Computed values

* RbIn2TlSe4 (space group P-6m2): revPBE0 theoretical band gap 1.99 eV
* MgZnO2 (space group Pna21): r2SCAN rms displacement at 298 K (O, a) 0.079 Å, rms displacement at 298 K (O, b) 0.079 Å, rms displacement at 298 K (O, c) 0.084 Å
* VFe2Pt8 (space group C2/m): r2SCAN shear modulus 86.7 GPa, Young's modulus 232 GPa, Poisson ratio 0.34, density 17.7 g/cm³, hydrostatic bulk modulus 235 GPa, universal anisotropy index 0.61
* Ba2RhPd4Sb3 (space group P-4m2): r2SCAN energy of formation -0.67 eV/atom